DFT results

SrCrF4 (I4/mcm) was studied in AM05+U, where its largest on-site spin moment equals 3.754 μ_B. V4CrFe (C2/m) was studied in r²SCAN + spin-orbit coupling, where its Cr orbital moment for magnetization along the b axis equals -0.005 μ_B. Within r²SCAN+rVV10, LaYTe₃ (lanthanum yttrium telluride) (Cmcm) (at 300 kelvin) is found to have a κL along a of 1.9 W m⁻¹ K⁻¹, a lattice contribution to the b-axis thermal conductivity of 1.0 W m⁻¹ K⁻¹ and a κL along c of 1.3 W m⁻¹ K⁻¹. Within r²SCAN+rVV10, Rb₃ZnBr₆ (rubidium zinc bromide) (Cmc2₁) is found to have a formation enthalpy of -1.47 eV/atom. Within r²SCAN shifted to the HSE06 gap + spin-orbit coupling, KBiBeF₆ (potassium bismuth beryllium fluoride) (P2₁/m) is found to have a direct absorption onset at α = 1 μm⁻¹ of 5.91 eV, a computed optical absorption onset relative to Eg of 0.05 eV, a direct absorption onset at α = 10 μm⁻¹ of 6.01 eV, a direct-transition absorption coefficient α(589 nm) of 0.00 per μm and a theoretical maximum power conversion efficiency of a 0.5 μm thick solar cell from direct absorption of 0.0 %. tetragonal ZnGeP₂(110) grown on rhombohedral RbNdS₂(101̄1) was studied in r²SCAN+rVV10 with HSE06 band edges (remark: 4f levels left out), where its valence band offset of the film with respect to the substrate equals 1.32 eV and its conduction band offset of the film with respect to the substrate equals 0.113 eV. Within r²SCAN + spin-orbit coupling, holes in Li4Pt3Si (R32) (remark: The undoped crystal's own electrons and holes change the coefficient by 10 μV/K or more up to 10²¹ per cm³ at 300 K, up to 10²¹ at 600 K and up to 10²¹ at 900 K, and the second set's often at heavier doping and lower temperature too. Those values hang on the overlap, and on giving electrons and holes the same relaxation time. HSE06 gives these bands no gap) is found to have a thermoelectric power (TEP) at 900 K with doping of 1e+18 per cubic centimetre of 2 uV/K, a thermoelectric power (TEP) at 900 K with doping of 1e+19 per cubic centimetre of 2 uV/K, a thermoelectric power (TEP) at 900 K with doping of 1e+20 per cubic centimetre of 3 uV/K and a thermoelectric power (TEP) at 900 K with doping of 1e+21 per cubic centimetre of 3 uV/K. Within HSE06 + spin-orbit coupling, Si0.21875Ge0.78125/Si0.40625Ge0.59375 on Si(001) is found to have a conduction band offset of the second layer with respect to the first layer of -0.075 eV, a valence band offset of the first layer with respect to the second layer of 0.198 eV, a computed band gap Eg of the first layer of 0.590 eV and a computed band gap Eg of the second layer of 0.713 eV. SmBi (Fm-3m) was studied in r²SCAN + spin-orbit coupling (remark: The undoped crystal's own electrons and holes change the coefficient by 10 μV/K or more up to 10²¹ per cm³ at 300 K, up to 10²¹ at 600 K and up to 10²¹ at 900 K, and the second set's often at heavier doping and lower temperature too. Those values, of which some even have their sign reversed, hang on the overlap, and on giving electrons and holes the same relaxation time. r2SCAN can close a real gap. In the DFT code and without spin-orbit coupling, HSE06 gives these bands no gap), where its Seebeck coefficient S (undoped, DOS scattering, 300 K) equals -2 uV/K, its Seebeck coefficient S (undoped, DOS scattering, 600 K) equals -2 uV/K and its Seebeck coefficient S (undoped, DOS scattering, 900 K) equals -1 uV/K. K2NiF4-type Ca₂GeO₄ (-0.75% (001) biaxial strain) was studied in HSE06 hybrid DFT, where its a-axis lattice constant equals 3.706 Å, its cell parameter along the c axis equals 11.78 Å, its mass density equals 4.449 g/cc, its mean nearest-neighbour (NN) spacing equals 1.985 Å, its smallest first-neighbour distance of germanium equals 1.853 Å and its maximum first-shell Ge–neighbour separation r_max equals 1.895 Å. In the lab, unstrained Ca2GeO4 (K2NiF4 type, I4/mmm) shows a = 3.7, c = 11.88 Å (298 K, X-ray powder diffraction) and a density of 4.42 g/cm³ (298 K, X-ray density, X-ray powder diffraction). Pt₂PdAu₉ intermetallic (P4/mmm) was studied in r2SCAN meta-GGA, where its a-axis lattice constant equals 4.097 Å and its cell parameter along the c axis equals 12.05 Å. InGa₅P₅Sb (P3m1) was studied in GGA-PBEsol (remark: without LO-TO splitting), where its ω_max(Γ) equals 370 cm⁻¹. K₂Sn₂Se₅ (potassium tin selenide) (C2/c) was studied in r²SCAN+rVV10, where its Sn–Se nearest-neighbor distance equals 2.54 Å and its K–Se nearest-neighbor distance equals 3.25 Å. Within OFR2, Zr₆IrBiSb (zirconium iridium bismuth antimonide) (P6̄2c) is found to have a mean density of states in a window of roughly ±0.4 eV centred on EF of 0.812 states/eV per atom. MgZr2Pd2Zn2 (C2/m) was studied in r2SCAN meta-GGA, where its cell volume per atom equals 17.4 Å^3/atom. BaPt₆Ga₄ intermetallic (P6̄m2) was studied in r2SCAN meta-GGA, where its C_abs/V of a small sphere in water (400–700 nm) equals 16 μm²/μm³ and its C_abs/V of a small sphere in water (700–1350 nm) equals 4.8 μm²/μm³. Within r²SCAN+rVV10, SrYCuTe3 (Cmcm) is found to have a computed Eg (direct) of 1.12 eV and a computed band gap including spin-orbit coupling of 0.63 eV. NbPt₃ intermetallic (Pm3̄m) (in the NbIr₃ lattice) was studied in r²SCAN-L, where its mean density of states in a window of roughly ±0.2 eV centred on EF equals 1.292 states/eV per atom and its average electron speed at the Fermi level equals 2.617 10⁵ m/s. Within WC, La₂Ir intermetallic (Pnnm) is found to have a mean density of states in a window of roughly ±0.4 eV centred on EF of 0.886 states/eV per atom. Conduction electrons in Rb₂Si₄O₉ (P6₃/m) was studied in HSE06 + spin-orbit coupling, where its thermoelectric power (TEP) at room temperature with doping of 1e+18 per cubic centimetre equals -386 uV/K, its thermoelectric power (TEP) at room temperature with doping of 1e+19 per cubic centimetre equals -197 uV/K and its thermoelectric power (TEP) at room temperature with doping of 1e+20 per cubic centimetre equals -59 uV/K. Holes in YInO3 (P63cm) was studied in HSE06 + spin-orbit coupling, where its max. power factor/τ (T = 300 K) equals 28 ×10¹⁰ W/(m K² s) and its max. power factor/τ (T = 600 K) equals 42 ×10¹⁰ W/(m K² s). Within r²SCAN+rVV10, a tetragonal InGaP₂(100) [zincblende (110)]/tetragonal BaHfN₂(001) stack is found to have an ideal work of separation of 0.590 J/m2, a d_min (film–substrate) of 2.24 Å and an interface dipole Δ of 2.10 eV. Within r²SCAN+D3, RbPb2Cl5 (P21/c) is found to have a cell volume per atom of 27.9 Å^3/atom. YZrZn₁₇ intermetallic (R3m) was studied in r2SCAN meta-GGA, where its cell volume per atom equals 15.1 Å^3/atom. Within r2SCAN meta-GGA, Y4Rh9Si5 (R-3m) is found to have a computed band gap Eg of 0.00 eV. SrLa₂Bi₂O₂ (strontium lanthanum bismuth oxide) (I4/mmm) was studied in r²SCAN, from the optical spectrum, where its Drude plasma frequency equals 4.70 eV. Within r²SCAN+rVV10, Sr2AuAs2 (C2/m) is found to have an ε″ (interband, 3 eV) of 12 and an ε″ (interband, 5 eV) of 6.7. Within r²SCAN+rVV10, Rb₅NbS₄Cl₂ (Amm2) is found to have a cell volume per atom of 34.8 Å^3/atom. The (001) surface of BaCu(PO₄)F (P2₁2₁2₁) (outermost layer BaO, subsurface O, from the bulk band edges) was studied in r2SCAN meta-GGA, where its VBM depth below vacuum equals 4.54 eV. Sb₂O₃ (Iba2) was studied in LDA, at 0 K, by one route, where its spontaneous electric polarisation (Ps) equals 5.0 μC cm⁻². Within PET-MAD-S 1.6 (machine-learned potential), TaNbBi₂ intermetallic (Pmm2) is found to have a formation enthalpy of 0.35 eV/atom. Ag₅Sb (silver antimonide) (P6̄2m) was studied in r2SCAN meta-GGA, where its density of states at the Fermi level with spin-orbit coupling equals 0.32 per eV per atom.